* RbNiCrF6 (Imma): r2SCAN+U+rVV10 highest magnetic moment on any atom 2.38 μ_B, μ_0M_s 0.09 T, E(lowest non-FM order) − E(FM) -8 meV per magnetic atom
* AlB<sub>2</sub>N<sub>2</sub>P (P3m1, #156): HSEsol calculated direct gap E<sub>g</sub>,dir 2.403 eV